DFT results

| Compound | Symmetry | Theory | Result |
|---|---|---|---|
| NbAs | P63/mmc, #194 | PET-OMAD-S (machine-learned potential) | unit cell volume (4 atoms) 69.09 Å³ |
| ordered GaSe0.5S0.5 | P3m1, #156 | PET-OMAD-S+D3(BJ) (machine-learned potential) | unit cell volume 171.7 Å³; number of atoms in the cell 8 |
| KErCl4 | C2/c | r²SCAN+rVV10 | unit cell volume 763.0 Å³; number of atoms in the cell 24 |
| Bi2In2AuAg | F222, #22 | DFT (PBEsol) | unit cell volume (Z = 4) 577.8 Å³ |
| Al2Nb3Mo3C4 | P-3m1, #164 | LAK | unit cell volume 159.5 Å³; number of atoms in the cell 12; volume per atom 13.29 Å³ |
| Sc6Ir5Pt | Cmmm | DFT (r2SCAN) | unit cell volume (Z = 2) 401.7 Å³ |
| AgPt3 | I4/mmm, #139 | optB86b-vdW | unit cell volume 125.5 Å³; number of atoms in the cell 8 |
| Bi2GaIn | P3m1, #156 | MACE-MPA-0 (machine-learned potential) | unit cell volume 143.7 Å³; number of formula units Z 1 |
| WTiC2 | R-3m | DFT (LDA) | unit cell volume (hexagonal axes) 118.6 Å³; number of atoms in the cell 12 |
| La3FeBi | Amm2 | r²SCAN+rVV10 | unit cell volume (20 atoms) 599.2 Å³ |
| Ga3Al3SbP2As3 | Cm | DFT (PBEsol) | unit cell volume (Z = 2) 546.7 Å³ |
| HgLuTlSe3 | Cmcm, #63 | r²SCAN+rVV10 | unit cell volume 645.8 Å³; number of formula units Z 4 |
| AgBi2SbTe4 | I4/mmm | DFT (r2SCAN) | unit cell volume (Z = 2) 501.2 Å³ |
| Cu2BaO3 | Cmmm, #65 | DFT (r2SCAN) | unit cell volume (Z = 2) 179.1 Å³ |
| MoSeTe | P-6m2, #187 | rev-vdW-DF2 | unit cell volume (Z = 2) 136.9 Å³; volume per atom 22.82 Å³ |
| Mg2PTe2 | P63/mmc, #194 | PBE+D3(BJ) | unit cell volume (10 atoms) 231.3 Å³ |